Simulation summary

formula  symmetry  method  result
Mg(OH)2  Fdd2  vdW-DF-cx  conventional cell volume 294.8 Å³; number of formula units Z 8; volume per atom 7.370 Å³
Ti4GaAs  P4/mcc  r2SCAN meta-GGA  unit-cell volume 193.9 Å³; number of formula units Z 2
MgTa3B8  P6/mmm  SevenNet-0 (machine-learned potential)  cell volume 112.0 Å³; number of formula units Z 1
Ba6SbB3S12  P21/c  vdW-DF2  cell volume 2455 Å³; number of atoms in the cell 88; volume per atom 27.90 Å³